## Nd2Cu2Cd (P4/mbm)
r2SCAN results
(ρλ)_max (worst transport axis): 14.1 ×10⁻¹⁶ Ω m²

## PbCd2O4 (Pbam)
r2SCAN results
energy above the convex hull: 0.0 meV/atom
cohesion energy: 3.51 eV per atom
ρ_calc: 8.78 g/cm^3
ΔE_f with SOC: -1.138 eV per atom

## AgInGeSe4 (I-4), holes in the valence band
HSE06+SOC results
Seebeck coefficient S at T = 600 K and doping concentration 1e+18 cm⁻³: 661 uV/K
Seebeck coefficient S at T = 600 K and doping concentration 1e+19 cm⁻³: 463 uV/K
Seebeck coefficient S at T = 600 K and doping concentration 1e+20 cm⁻³: 274 uV/K
Seebeck coefficient S at T = 600 K and doping concentration 1e+21 cm⁻³: 122 uV/K

## BaIn2O4 (P2_1/m), Vac_Ba defect
r²SCAN with HSE06 band edges results
zero-phonon energy for electron capture at a centre of charge -1: 2.58 eV
Franck–Condon shift for electron capture at charge -1: 0.96 eV
⟨ħω⟩ (e⁻ capture, initial q = -1): 42 meV
HR factor S, lower limit (e⁻ capture, charge state -1): 23.0
classical electron capture barrier ΔE_b (initial charge -1): 0.68 eV
peak photon energy emitted if electron capture by the -1 charge state is radiative: 1.62 eV